C14H16Cl2N2O6 in P-1 by r²SCAN+D3(BJ) => calculated band gap 1.63 eV
BaTb2NiO5 in Immm by r²SCAN+U => mean phonon frequency (Ba) 93 cm-1, mean phonon frequency (Tb) 147 cm-1, mean phonon frequency (Ni) 230 cm-1, mean phonon frequency (O) 375 cm-1
CaMg₃ in P6₃/mmc, (101̄1) slab, 7.9 Å thick film by r2SCAN => mean distance to the nearest neighbour 3.155 Å, distance between the film's outermost nuclei 6.812 Å, shortest distance between two atoms 3.054 Å
Ag₂SnSeS₂ in Cmc2₁ by HSE06 => calculated band gap 1.04 eV